First-principles data

Formula  Space group  Theory  Result
B2 NiTi  Pm-3m  DFT (PBEsol)  volume of the conventional unit cell 26.21 Å³; number of atoms in the cell 2; volume per atom 13.10 Å³
WInO4  Cmmm, #65  DFT (PBEsol)  volume of the unit cell (12 atoms) 145.1 Å³